crystal & symmetry & case & functional & remark & result \\
\hline
Ga3AlP4 & P3m1 & - & r²SCAN & - & average volume per atom 20.3 Å^3/atom \\
SnInAsSe & P3m1, No. 156 & - & HSE06+D3(BJ) & - & theoretical band-gap energy 0.56 eV \\
Ti3Rh2Pt & P4/mmm & - & PET-MAD-S 1.6 (machine-learned potential) & - & minimum optical phonon frequency ω$_{min}$ at the Γ point (imaginary modes negative) 57.32 cm-1 \\
LuFeTeO$_{6}$ & P$\bar{3}$1c, No. 163 & - & r2SCAN+U shifted to the HSE06 gap & - & ordinary-ray index of refraction at a wavelength of 589 nm 2.05; n (E ∥ c, λ = 589 nm) 1.96 \\
Y$_{3}$Sc$_{2}$SiTe$_{5}$ & C2/m, No. 12 & - & r2SCAN+D3(BJ) & - & theoretical band-gap energy 0.00 eV \\
SrGa$_{2}$O$_{4}$ & Pnma, No. 62 & - & MACE-MPA-0 (machine-learned potential) & without LO-TO splitting & ω$_{max}$(Γ) 593 cm-1 \\
AgHg2GaS4 & I-42m & (101) surface, ending in half a plane of Ag over S, from the bulk band edges & r²SCAN & - & E$_{vac}$ − E$_{CBM}$ 5.39 eV \\
GeNbO$_{4}$ & P1, No. 1 & - & r²SCAN & - & mass density 4.85 g/cc; decomposition energy (negative if stable) 46 meV/atom; cohesive energy 5.93 eV atom⁻¹ \\